First-principles data

monoclinic Ga4AlPN3Sb (Cm) by PET-MAD-S 1.6 (machine-learned potential) => formation enthalpy -0.31 eV atom⁻¹
tetragonal Ag3BiO3 (I4_1), cobalt-on-bismuth substitution (CoBi), 8b site (0.1, 0.78, 0.63) by hybrid DFT (HSE06) => E(0/-1) - E_VBM 0.98 eV, E_CBM - E(0/-1) 1.64 eV, E(-1/-4) - E_VBM 2.47 eV, E_CBM - E(-1/-4) 0.14 eV
orthorhombic ScCoNi (Imma) by DFT (r2SCAN) => real relative permittivity (n² − k²) at 633 nm -7.1, imaginary part of the relative permittivity at 633 nm 26
triclinic Ga12Al9Ge2P19 (P1), middle impurity pair by r²SCAN+rVV10 => computed widest gap in the density of states around E_F 1.443 eV, computed gap between the highest occupied and lowest unoccupied levels 0.000 eV
Lu4Zr3O12 (P-1) by DFT (r2SCAN) => bulk/shear modulus ratio 2.27, longitudinal sound velocity 5.98 km s⁻¹, shear wave velocity 3.15 km s⁻¹, average sound velocity 3.52 km s⁻¹, Debye temperature θ_D 450 K, minimal lattice thermal conductivity (k_min) 1.3 W/(m K)
triclinic BAsO3 (P-1) by r²SCAN+rVV10 => computed smallest direct band-gap energy E_g,dir 4.83 eV
tetragonal Hf3Pd4Bi2Sb2 (I-42m) by DFT (r2SCAN) => largest longitudinal piezoelectric stress constant 0.10 C/m2, largest longitudinal piezoelectric charge coefficient 0.9 pC/N, maximum shear piezoelectric response d_shear 2.4 pC/N, magnitude of the hydrostatic piezoelectric coefficient d_h 0.0 pC/N, maximum longitudinal piezoelectric voltage coefficient 4.9 mV m/N, max. thickness-mode k² 0.0 %
SrYIn2 (P4/mmm) by DFT (r2SCAN) => interband ε_2 at 3 eV 7.9, interband ε_2 at 5 eV 3.9
RaZn3O4 (P2/c) by r²SCAN+rVV10 => rigidity modulus 25 GPa, modulus of elasticity 68 GPa
tetragonal Mg2AuIn (P4/mmm) by DFT (r2SCAN) (remark: metallic, and in good metals electrons carry most of the heat) => bulk/shear modulus ratio 3.04, longitudinal sound velocity 3.41 km s⁻¹, shear wave velocity 1.63 km s⁻¹, average sound velocity 1.83 km s⁻¹, Debye temperature θ_D 201 K, minimal lattice thermal conductivity (k_min) 0.50 W/(m K)
hexagonal GdZnAl (P6_3/mmc) by DFT (r2SCAN) => net magnetization 1.41 T, spin polarization ratio at the Fermi level -2 %
Bi2Te2S/Sb2Te3 van der Waals heterostructure by HSE06 with r²SCAN's spin-orbit shift => computed band gap E_g of Sb2Te3 0.718 eV
rhombohedral Li2DyIO6 (R-3) by r²SCAN shifted to the HSE06 gap (remark: 4f levels left out) => direct optical absorption onset E_onset at 1 μm⁻¹ 5.19 eV, computed absorption threshold measured from the band-gap energy 0.29 eV, direct optical absorption onset E_onset at 10 μm⁻¹ 5.82 eV, direct absorption coefficient at 589 nm 0.00 per μm, ideal solar cell efficiency for a 0.5 μm thick absorber with direct absorption only 0.0 %
orthorhombic Ca3Au4Ga4 (Immm) by DFT (r2SCAN) => Ca-3d N(E_F) per eV per Ca atom 0.35, Au-5d N(E_F) per eV per Au atom 0.064, Ga-4s N(E_F) per eV per Ga atom 0.067, Ga-4p N(E_F) per eV per Ga atom 0.37
monoclinic Cd3O2Cl2 (P2_1/c) by DFT (r2SCAN) => highest polar LO phonon frequency 546 cm-1
hexagonal Ba5Bi3 (P6_3/mcm) by r²SCAN+rVV10 => specific heat capacity at 300 K 0.155 J g⁻¹ K⁻¹
Sc2Mn3Al (R-3m), Mg substituting for Sc, 1 in 8 by DFT (PBEsol) => substitutional energy 0.99 eV
Ca2Sc3S6 (C2/m) by hybrid DFT (HSE06) => density of states N(E) averaged over approximately E_F ± 0.4 eV 0.255 states/eV per atom
rhombohedral MnSiO3 (R-3) by DD-RSH-CAM => computed E_g 6.99 eV
NiSbAsO6 (P-31c) by r²SCAN+U shifted to the HSE06 gap => zero-frequency electronic refractive index 1.95, optical dielectric constant 3.79, refractive index n (λ = 589 nm) 1.98, static electronic birefringence 0.074, Δn(589 nm) 0.075, Abbe value 41
tetragonal Ca2GaSn4 (I4/mmm) by DFT (r2SCAN) => rigidity modulus 22.7 GPa, modulus of elasticity 58.2 GPa, Poisson's ratio (μ) 0.28, ρ 5.38 g cm⁻³, bulk modulus −V(∂P/∂V) 42.7 GPa, elastic anisotropy (universal index) 0.49
orthorhombic Li2Ag2Cl5 (Ima2) by DFT (r2SCAN) => Ag-4d N(E_F) per eV per Ag atom 0.86, Cl-3p N(E_F) per eV per Cl atom 0.52
In0.8125Al0.1875Sb/In0.5Al0.5As0.125Sb0.875 on In0.5Al0.5Sb(001) by HSE06 + spin-orbit coupling => ΔE_c (In0.5Al0.5As0.125Sb0.875 relative to In0.8125Al0.1875Sb) 0.176 eV, ΔE_v (In0.8125Al0.1875Sb relative to In0.5Al0.5As0.125Sb0.875) 0.209 eV, computed band gap E_g of In0.8125Al0.1875Sb 0.455 eV, computed band gap E_g of In0.5Al0.5As0.125Sb0.875 0.840 eV
orthorhombic Pt13Ni3 (Amm2), neutral vacant platinum site (VPt) (site 6 of 7), 32-atom host supercell by DFT (PBEsol) => average outward displacement of the defect's nearest neighbors -0.056 Å, maximum displacement of a host atom from its unrelaxed position 0.097 Å